Computed values

PdPb<sub>2</sub> IMC | r²SCAN | volume change on forming from the elements: -8.22 % | heat of formation: -64.2 kJ/mol | energy above competing phases: -17.7 kJ/mol | Young's modulus: 54.2 GPa | bulk modulus: 74 GPa | shear modulus: 20 GPa
PtTeS (P3m1) | r2SCAN+rVV10 | energy above hull: 54 meV/atom | cohesive energy: 4.28 eV/atom | states at Fermi level: 0.22 per eV per atom | unenhanced Sommerfeld coefficient: 1.59 mJ/(mol K²) | density: 9.37 g/cm³ | formation energy with spin-orbit coupling: -0.366 eV/atom
LaCe3Y2N6 (C2/m) | r²SCAN | energy above hull: 23 meV/atom | cohesive energy: 6.14 eV/atom | states at Fermi level: 0.54 per eV per atom | unenhanced Sommerfeld coefficient: 15.2 mJ/(mol K²) | density: 7.04 g/cm³
Ca2PtGa10 (I4/mmm) | r²SCAN | energy above hull: 0.0 meV/atom | cohesive energy: 3.43 eV/atom | states at Fermi level: 0.26 per eV per atom | unenhanced Sommerfeld coefficient: 8.1 mJ/(mol K²) | density: 6.47 g/cm³ | formation energy with spin-orbit coupling: -0.482 eV/atom